Simulation summary

When amorphous strontium silicon scandium oxynitride (Si/(Sr+Si+Sc) = 0.39, Sc/(Sr+Si+Sc) = 0.1, N/(N+O) = 0.32) is calculated with r2SCAN (remark: a learned potential made the glass), the formation energy is -2.537 eV/atom.
We ran r2SCAN+D3 on amorphous Se0.41Ge0.38Sb0.21 (remark: a learned potential made the glass) and found that its formation energy is -0.062 eV/atom.
When amorphous As0.43Se0.269S0.221Si0.08 is calculated with r2SCAN+D3 (remark: a learned potential made the glass), the formation energy is -0.128 eV/atom.
We ran r2SCAN on amorphous Si77Al23 oxynitride with 13% N (remark: a learned potential made the glass) and found that its formation energy is -2.646 eV/atom.
We ran r2SCAN on amorphous silicon lanthanum oxynitride (La/(Si+La) = 0.19, N/(N+O) = 0.16) (remark: a learned potential made the glass) and found that its formation energy is -2.725 eV/atom.